{"compound": "Nb4C3", "space_group": "R-3m", "method": "MEAM (force field)", "unit-cell volume (hexagonal axes, Z = 3) [Å³]": 270.8}
{"compound": "MoNbCN", "space_group": "C2/m", "method": "PBEsol", "cell volume V [Å³]": 168.6, "number of atoms in the cell": 16, "volume per atom [Å³]": 10.54}
{"compound": "BaIn2Br6", "space_group": "R3", "method": "r²SCAN+rVV10", "cell volume (hexagonal axes, Z = 3) [Å³]": 856.2}
{"compound": "MnAg2Sn", "space_group": "Fm-3m", "method": "LDA", "cell volume (16 atoms) [Å³]": 270.8}